Task: estimate the DFT-r2SCAN result for tetragonal Bi2Hf3Os2 (I4/mmm, #139).
Answer: unit-cell volume 312.6 Å³, number of formula units Z 2 and volume per atom 22.33 Å³

Task: estimate the DFT-r2SCAN result for monoclinic HfMn (C2/m, #12).
Answer: cell volume (Z = 20) 699.2 Å³

Q: What does DFT-r2SCAN give for tetragonal Ag4CoCuW2 (P4/mmm, #123)?
A: The volume of the conventional unit cell is 123.2 Å³, the number of atoms in the cell is 8 and the volume per atom is 15.40 Å³.

Q: What does DFT-r2SCAN give for tetragonal Ag2MgS4Si (P-42m, #111)?
A: The volume of the unit cell is 172.9 Å³ and the number of formula units Z is 1.

Q: What does PET-OMat-S (machine-learned potential) give for orthorhombic PbPdSr4 (Pmn2_1, #31)?
A: The cell volume is 448.3 Å³ and the number of atoms in the cell is 12.

Task: estimate the DFT-r2SCAN result for orthorhombic CuLiO2 (Cmcm, #63).
Answer: unit cell volume (Z = 4) 150.1 Å³ and volume per atom 9.380 Å³

Task: estimate the MACE-MPA-0 (machine-learned potential) result for rhombohedral BiClMg2 (R3m, #160).
Answer: unit-cell volume (hexagonal axes) 336.1 Å³ and number of atoms in the cell 12

Task: estimate the DFT-r2SCAN result for tetragonal GaSc5Te4 (I4/m, #87).
Answer: cell volume (Z = 2) 496.0 Å³

Q: What does DFT-r2SCAN give for double perovskite BiCs2F6Na?
A: The conventional cell volume (Z = 4) is 766.4 Å³ and the volume per atom is 19.16 Å³.

Q: What does DFT-r2SCAN give for orthorhombic B2Ta2Tc (Cmmm, #65)?
A: The unit cell volume (Z = 2) is 118.3 Å³.

Task: estimate the SevenNet-l3i5 (machine-learned potential) result for monoclinic NbO8V3 (Pm, #6).
Answer: cell volume V 145.6 Å³ and number of formula units Z 1

Q: What does r²SCAN+U give for tetragonal vanadium(III) fluoride (VF3) (I4/mcm, #140)?
A: The unit cell volume (16 atoms) is 220.8 Å³ and the volume per atom is 13.80 Å³.

Task: estimate the r²SCAN+U result for monoclinic Mo2O7Si2 (P2_1/c, #14).
Answer: volume of the unit cell (22 atoms) 256.7 Å³ and volume per atom 11.67 Å³

Q: What does DFT-r2SCAN give for rhombohedral CoFe2O8V3 (R-3m, #166)?
A: The volume of the unit cell (hexagonal axes) is 435.1 Å³ and the number of atoms in the cell is 42.

Task: estimate the r²SCAN+rVV10 result for CsCrI3 (Pm-3m).
Answer: conventional cell volume 185.6 Å³ and number of formula units Z 1

Q: What does DFT-PBEsol give for triclinic AlGaO3SZn (P1, #1)?
A: The cell volume V (Z = 1) is 98.67 Å³ and the volume per atom is 14.10 Å³.